{"compound": "V2Mn3CoSi2", "space_group": "R3m", "system": "point defect Vac(Mn)^0 (site 1 of 3), 32-atom cell, from the pure elements", "method": "HSE06", "remark": "doubtful: it includes the strain energy of another functional's geometry", "formation energy [eV]": 1.33}
{"compound": "TlFe2SnCl8", "space_group": "P1", "method": "r2SCAN+U+rVV10", "T_CW [K]": -53}
{"compound": "Y2Rh4Pt2B", "space_group": "I4/mmm", "method": "r2SCAN", "ratio of absorption cross-section to particle volume for a small sphere suspended in water at wavelengths of 400 to 700 nm [μm²/μm³]": 12, "ratio of absorption cross-section to particle volume for a small sphere suspended in water at wavelengths of 700 to 1350 nm [μm²/μm³]": 6.5}
{"compound": "Mg7SiN6", "space_group": "Ibam", "method": "r2SCAN", "energy above hull (E_hull) [meV per atom]": 83, "cohesive energy [eV atom⁻¹]": 4.21, "density [g/cm^3]": 2.96}
{"compound": "TiCuAuZn", "space_group": "F-43m", "method": "r2SCAN", "Cu–Zn nearest-neighbor distance [Å]": 2.67, "Ti–Au nearest-neighbor distance [Å]": 2.67, "Ti–Cu nearest-neighbor distance [Å]": 2.67}
{"compound": "Zr3VP4", "space_group": "P3m1", "method": "HSE06", "calculated band gap [eV]": 0.00}
{"compound": "NbIn", "space_group": "P2_1/m", "method": "r2SCAN", "PDOS(E_F) of niobium 4d orbitals per eV per atom of Nb": 0.51, "PDOS(E_F) of indium 5s orbitals per eV per atom of In": 0.015, "PDOS(E_F) of indium 5p orbitals per eV per atom of In": 0.10}
{"compound": "LaAlSi2", "space_group": "P-3m1", "method": "r2SCAN", "wavenumber shift per unit pressure of the highest-lying mode [cm-1/GPa]": 6.4, "mode Grüneisen parameter of the highest-frequency phonon": 1.34, "minimum mode Grüneisen parameter γ_min (ω ≥ 50 cm-1)": 0.3, "bulk modulus B [GPa]": 80}
{"compound": "Ga(NH3)2Cl3", "space_group": "C2/m", "method": "r2SCAN+rVV10", "abs(C_Q) for N [MHz]": 1.59, "highest zero-field quadrupole resonance frequency of the N nuclei [MHz]": 1.24}
{"compound": "ordered Sc0.25In0.5Al0.25N", "space_group": "Cmmm", "system": "-3% uniaxial strain along [001]", "method": "r2SCAN", "longest N bond length in the first coordination shell [Å]": 2.397, "mean lateral strain ε_lat [%]": 0.701}
{"compound": "PdCl5", "space_group": "P-1", "method": "HSE06", "calculated minimum direct band gap [eV]": 1.75}
{"compound": "PbSnTe2", "space_group": "R-3m", "method": "r2SCAN+rVV10", "electron eff. mass (ab plane) [m_e]": 0.19, "electron effective mass m_e* along the c direction [m_e]": 0.19}
{"compound": "Ba2UTiS6", "space_group": "C2/m", "method": "r2SCAN+rVV10", "average volume per atom [Å3/atom]": 24.7}
{"compound": "manganese thiogallate", "space_group": "P-3m1", "method": "HISS", "remark": "not the ground state", "net spin moment [μB/atom]": 0.71}
{"compound": "TlPdTc2O8", "space_group": "P-1", "method": "r2SCAN", "effective mass of holes at 9° to the b-axis [m_e]": 2.3, "m_h* at 15° from [1−1−1] [m_e]": 6.4, "hole effective mass at 24° from the a axis [m_e]": 20}
{"compound": "Ca2PbGeTe4", "space_group": "Cm", "method": "r2SCAN+rVV10", "shear elastic modulus [GPa]": 21, "Young's modulus [GPa]": 54}
{"compound": "LaCoAl4", "space_group": "Cmcm", "method": "r2SCAN", "mean interband ε″ (800–2500 nm)": 38}
{"compound": "BaSr2Mg2", "space_group": "Cmcm", "method": "r2SCAN", "Sr–Mg nearest-neighbor distance [Å]": 3.59}
{"compound": "TiNb2Sn", "space_group": "P4/mmm", "method": "r2SCAN", "n(Sn 5p) per atom summed over filled states": 3.0, "centroid of the occupied Sn 5p PDOS (E_F = 0) [eV]": -3.36}
{"compound": "Sr4Cu2Al3", "space_group": "C2/m", "system": "(110) facet, 7.8 Å film", "method": "r2SCAN+SOC", "remark": "doubtful: it includes the strain energy of another functional's geometry", "surface energy per unit area [J m-2]": 0.66}
{"compound": "germanium(IV) sulfide", "space_group": "I-42d", "system": "-1.5% biaxial strain in the (001) plane", "method": "HSE06", "lowest zone-center optical phonon frequency (negative if imaginary) [1/cm]": 98.85}
{"compound": "InSiSe3", "space_group": "C2/m", "system": "point defect Cl(Se), site 4i at 0.31 0 0.39", "method": "DD-RSH-CAM", "E(−/+) - E_VBM [eV]": 1.31, "E_CBM - E(−/+) [eV]": 0.13}
{"compound": "Sc2Ni2Ag", "space_group": "P4/mbm", "method": "r2SCAN", "abs(C_Q) for Ni [MHz]": 19.7, "highest zero-field quadrupole resonance frequency of the Ni nuclei [MHz]": 9.86, "EFG tensor eigenvalue V_zz for Ag [×10²¹ V/m²]": 11.8, "asymmetry parameter η of the Ag EFG tensor": 0.00}
{"compound": "CsLi2Cl2F", "space_group": "Cmcm", "method": "r2SCAN+rVV10", "Bader volume averaged over Cs sites [Å^3]": 38.4, "Bader volume averaged over Li sites [Å^3]": 3.3, "Bader volume averaged over Cl sites [Å^3]": 37.1, "Bader volume averaged over F sites [Å^3]": 20.2}
{"compound": "Y2Ni3Ir", "space_group": "R-3m", "method": "r2SCAN", "remark": "metallic, and in good metals electrons carry most of the heat", "carrier thermal conductivity at room temperature according to the Wiedemann–Franz law [W m⁻¹ K⁻¹]": 19, "Pugh's ratio B/G": 2.83, "longitudinal elastic wave velocity (v_l) [km/s]": 4.78, "shear wave velocity [km/s]": 2.34, "v_m [km/s]": 2.63, "characteristic Debye temperature Θ [K]": 313, "theoretical minimum κ_L [W m⁻¹ K⁻¹]": 0.84}
{"compound": "Ag4S3O3", "space_group": "P1", "method": "HSE06", "remark": "doubtful: it includes the strain energy of another functional's geometry", "enthalpy of formation [eV atom⁻¹]": 0.37}
{"compound": "SiTe2", "space_group": "P21/c", "method": "r2SCAN+rVV10", "elastic stiffness C46 [GPa]": 0.4}
{"compound": "TiNi0.5Cu0.5Si", "space_group": "Pnma", "system": "random substitutional alloy", "method": "r2SCAN", "mixing enthalpy [meV per atom]": 8.6, "interaction parameter of mixing Ω_mix [eV per shared site]": 0.103, "density [g/cm^3]": 5.71, "unit-cell volume increase over the Vegard value [%]": 0.1}
{"compound": "HfCr3Ge2", "space_group": "P63/mmc", "method": "r2SCAN", "magnetic moment on the hafnium atom [μ_B]": -0.13, "magnetic moment on the germanium atom [μ_B]": -0.06}
{"compound": "Na2U2PuSe6", "space_group": "C2/m", "method": "r2SCAN+rVV10", "abs(m_spin) on U (SOC) [μ_B]": 2.21, "abs(m_spin) on Pu (SOC) [μ_B]": 4.66, "net spin moment with SOC [μB per formula unit]": 9.63}
{"compound": "KBeP", "space_group": "Pnma", "system": "temperature: 300, mass of: K, mass: 132.9", "method": "Boltzmann equation in PET-MAD, on a structure that the potential relaxed and DFT didn't, with K's mass set to 132.9", "κ_C/(κ_P + κ_C) at room temperature (MLIP-based phonon BTE, mass substitution on one element) [%]": 3.00, "four-phonon scattering fraction for heat-carrying phonons at room temperature (BTE, MLIP, one element's mass changed) [%]": 14.0, "Λ_50 at room temperature (phonon BTE, MLIP, mass of one element changed) [nm]": 8.9, "a-axis lattice thermal conductivity at room temperature (BTE, machine-learned potential, atomic mass of one element modified) [W m⁻¹ K⁻¹]": 0.77, "κ_ph,b (300 K, BTE with an ML potential, modified mass for one atomic species) [W m⁻¹ K⁻¹]": 9.23, "c-axis lattice thermal conductivity κ_l at room temperature from Boltzmann transport with a machine-learning force field (MLFF) and a modified mass for one atomic species [W m⁻¹ K⁻¹]": 0.82}
{"compound": "1L SnS2 supported on Mg(0001)", "method": "r2SCAN+rVV10", "remark": "the sheet didn't stay whole", "energy per unit area to separate the interface into unrelaxed slabs [J m-2]": 9.09, "interlayer distance [Å]": 0.535, "contact work function [eV]": 3.87, "change in vacuum level upon adsorption of the 2D material [eV]": 0.587}